First-principles data

* LaBiS3 [No. 11]: r²SCAN+rVV10 shifted to the HSE06 gap computed onset–gap separation (E_onset − E_gap) 0.10 eV, lowest photon energy with direct absorption coefficient α_dir ≥ 10 μm⁻¹ 2.75 eV, optical absorption coefficient for vertical transitions at a wavelength of 589 nm 1.3 per μm, ideal solar cell efficiency for a 0.5 μm thick absorber with direct absorption only 20.5 %
* Cs4CuAgP2 [No. 12]: r²SCAN+rVV10 shifted to the HSE06 gap computed onset–gap separation (E_onset − E_gap) 0.21 eV, lowest photon energy with direct absorption coefficient α_dir ≥ 10 μm⁻¹ 2.39 eV, optical absorption coefficient for vertical transitions at a wavelength of 589 nm 4.5 per μm, ideal solar cell efficiency for a 0.5 μm thick absorber with direct absorption only 23.8 %
* CsHgF6 [No. 12]: r²SCAN shifted to the HSE06 gap computed onset–gap separation (E_onset − E_gap) 0.08 eV, optical absorption coefficient for vertical transitions at a wavelength of 589 nm 3.1 per μm, ideal solar cell efficiency for a 0.5 μm thick absorber with direct absorption only 16.9 %
* Ba2WS5 [No. 107]: r²SCAN+rVV10 shifted to the HSE06 gap computed onset–gap separation (E_onset − E_gap) 0.44 eV, lowest photon energy with direct absorption coefficient α_dir ≥ 10 μm⁻¹ 1.95 eV, optical absorption coefficient for vertical transitions at a wavelength of 589 nm 14 per μm, ideal solar cell efficiency for a 0.5 μm thick absorber with direct absorption only 20.5 %
* Ba2ThRuO6 [No. 12]: r²SCAN shifted to the HSE06 gap computed onset–gap separation (E_onset − E_gap) 0.10 eV, lowest photon energy with direct absorption coefficient α_dir ≥ 10 μm⁻¹ 3.35 eV, optical absorption coefficient for vertical transitions at a wavelength of 589 nm 3.6 per μm, ideal solar cell efficiency for a 0.5 μm thick absorber with direct absorption only 18.5 %
* CaMg2As2 [P-3m1]: r²SCAN shifted to the HSE06 gap computed onset–gap separation (E_onset − E_gap) 0.66 eV, lowest photon energy with direct absorption coefficient α_dir ≥ 10 μm⁻¹ 2.99 eV, optical absorption coefficient for vertical transitions at a wavelength of 589 nm 0.00 per μm, ideal solar cell efficiency for a 0.5 μm thick absorber with direct absorption only 8.4 %
* Ac2O2Te [No. 139]: r²SCAN shifted to the HSE06 gap + spin-orbit coupling computed onset–gap separation (E_onset − E_gap) 0.11 eV, lowest photon energy with direct absorption coefficient α_dir ≥ 10 μm⁻¹ 3.42 eV, optical absorption coefficient for vertical transitions at a wavelength of 589 nm 0.00 per μm, ideal solar cell efficiency for a 0.5 μm thick absorber with direct absorption only 7.1 %
* K2CrTe3O12 [No. 12]: r²SCAN shifted to the HSE06 gap computed onset–gap separation (E_onset − E_gap) 0.20 eV, lowest photon energy with direct absorption coefficient α_dir ≥ 10 μm⁻¹ 2.74 eV, optical absorption coefficient for vertical transitions at a wavelength of 589 nm 0.00 per μm, ideal solar cell efficiency for a 0.5 μm thick absorber with direct absorption only 7.9 %
* CsErGeTe3 [P21/m]: r²SCAN+rVV10 shifted to the HSE06 gap (remark: 4f levels left out) computed onset–gap separation (E_onset − E_gap) 0.25 eV, lowest photon energy with direct absorption coefficient α_dir ≥ 10 μm⁻¹ 1.84 eV, optical absorption coefficient for vertical transitions at a wavelength of 589 nm 15 per μm, ideal solar cell efficiency for a 0.5 μm thick absorber with direct absorption only 24.1 %
* In2Ga3As3S3 [No. 25]: r²SCAN+rVV10 shifted to the HSE06 gap computed onset–gap separation (E_onset − E_gap) 0.19 eV, lowest photon energy with direct absorption coefficient α_dir ≥ 10 μm⁻¹ 3.03 eV, optical absorption coefficient for vertical transitions at a wavelength of 589 nm 2.0 per μm, ideal solar cell efficiency for a 0.5 μm thick absorber with direct absorption only 22.7 %
* Sr2PbSe3 [No. 71]: r²SCAN+rVV10 shifted to the HSE06 gap computed onset–gap separation (E_onset − E_gap) 0.05 eV, lowest photon energy with direct absorption coefficient α_dir ≥ 10 μm⁻¹ 2.66 eV, optical absorption coefficient for vertical transitions at a wavelength of 589 nm 0.00 per μm, ideal solar cell efficiency for a 0.5 μm thick absorber with direct absorption only 10.1 %
* Ge4Se9 [Pca21]: r²SCAN+rVV10 shifted to the HSE06 gap computed onset–gap separation (E_onset − E_gap) 0.19 eV, lowest photon energy with direct absorption coefficient α_dir ≥ 10 μm⁻¹ 3.07 eV, optical absorption coefficient for vertical transitions at a wavelength of 589 nm 0.00 per μm, ideal solar cell efficiency for a 0.5 μm thick absorber with direct absorption only 12.4 %
* MgNiCo5O12 [P1]: r²SCAN+U+rVV10 shifted to the HSE06 gap computed onset–gap separation (E_onset − E_gap) 0.12 eV, lowest photon energy with direct absorption coefficient α_dir ≥ 10 μm⁻¹ 2.70 eV, optical absorption coefficient for vertical transitions at a wavelength of 589 nm 0.00 per μm, ideal solar cell efficiency for a 0.5 μm thick absorber with direct absorption only 10.1 %
* LiPdPSe4 [I4/mcm]: r²SCAN shifted to the HSE06 gap computed onset–gap separation (E_onset − E_gap) 0.67 eV, lowest photon energy with direct absorption coefficient α_dir ≥ 10 μm⁻¹ 2.44 eV, optical absorption coefficient for vertical transitions at a wavelength of 589 nm 0.30 per μm, ideal solar cell efficiency for a 0.5 μm thick absorber with direct absorption only 12.6 %
* ordered Rb1.5K0.5CeSe3 [No. 12]: r²SCAN+rVV10 shifted to the HSE06 gap computed onset–gap separation (E_onset − E_gap) 0.35 eV, lowest photon energy with direct absorption coefficient α_dir ≥ 10 μm⁻¹ 2.32 eV, optical absorption coefficient for vertical transitions at a wavelength of 589 nm 4.3 per μm, ideal solar cell efficiency for a 0.5 μm thick absorber with direct absorption only 19.8 %
* 2H-VS2 [No. 194]: r²SCAN+rVV10 shifted to the HSE06 gap computed onset–gap separation (E_onset − E_gap) 0.11 eV, lowest photon energy with direct absorption coefficient α_dir ≥ 10 μm⁻¹ 0.72 eV, optical absorption coefficient for vertical transitions at a wavelength of 589 nm 28 per μm, ideal solar cell efficiency for a 0.5 μm thick absorber with direct absorption only 17.5 %
* SrFe(PO4)2 [P-1]: r²SCAN+U shifted to the HSE06 gap computed onset–gap separation (E_onset − E_gap) 0.01 eV, lowest photon energy with direct absorption coefficient α_dir ≥ 10 μm⁻¹ 1.36 eV, optical absorption coefficient for vertical transitions at a wavelength of 589 nm 3.1 per μm, ideal solar cell efficiency for a 0.5 μm thick absorber with direct absorption only 32.1 %
* Ga23O27N5 [P1]: r²SCAN shifted to the HSE06 gap computed onset–gap separation (E_onset − E_gap) 1.02 eV, lowest photon energy with direct absorption coefficient α_dir ≥ 10 μm⁻¹ 5.27 eV, optical absorption coefficient for vertical transitions at a wavelength of 589 nm 0.00 per μm, ideal solar cell efficiency for a 0.5 μm thick absorber with direct absorption only 3.7 %
* Tl2MoI4Cl2 [No. 2]: r²SCAN+U+rVV10 shifted to the HSE06 gap computed onset–gap separation (E_onset − E_gap) 0.05 eV, lowest photon energy with direct absorption coefficient α_dir ≥ 10 μm⁻¹ 0.88 eV, ideal solar cell efficiency for a 0.5 μm thick absorber with direct absorption only 18.7 %
* BaCaMnSe3 [Cmcm]: r²SCAN+rVV10 shifted to the HSE06 gap computed onset–gap separation (E_onset − E_gap) 0.65 eV, lowest photon energy with direct absorption coefficient α_dir ≥ 10 μm⁻¹ 3.48 eV, optical absorption coefficient for vertical transitions at a wavelength of 589 nm 0.00 per μm, ideal solar cell efficiency for a 0.5 μm thick absorber with direct absorption only 3.1 %
* CsTm2Cu3Se5 [No. 63]: r²SCAN shifted to the HSE06 gap (remark: 4f levels left out) computed onset–gap separation (E_onset − E_gap) 0.29 eV, lowest photon energy with direct absorption coefficient α_dir ≥ 10 μm⁻¹ 2.84 eV, optical absorption coefficient for vertical transitions at a wavelength of 589 nm 0.00 per μm, ideal solar cell efficiency for a 0.5 μm thick absorber with direct absorption only 12.6 %
* C6H10Ag2I2N2S2 [No. 2]: r²SCAN+rVV10 shifted to the HSE06 gap computed onset–gap separation (E_onset − E_gap) 0.25 eV, lowest photon energy with direct absorption coefficient α_dir ≥ 10 μm⁻¹ 2.65 eV, optical absorption coefficient for vertical transitions at a wavelength of 589 nm 0.060 per μm, ideal solar cell efficiency for a 0.5 μm thick absorber with direct absorption only 15.6 %
* SnO [No. 19]: r²SCAN shifted to the HSE06 gap computed onset–gap separation (E_onset − E_gap) 0.35 eV, optical absorption coefficient for vertical transitions at a wavelength of 589 nm 9.8 per μm, ideal solar cell efficiency for a 0.5 μm thick absorber with direct absorption only 24.2 %
* LaGaSe2 [No. 6]: r²SCAN+rVV10 shifted to the HSE06 gap computed onset–gap separation (E_onset − E_gap) 0.78 eV, lowest photon energy with direct absorption coefficient α_dir ≥ 10 μm⁻¹ 1.98 eV, optical absorption coefficient for vertical transitions at a wavelength of 589 nm 13 per μm, ideal solar cell efficiency for a 0.5 μm thick absorber with direct absorption only 12.7 %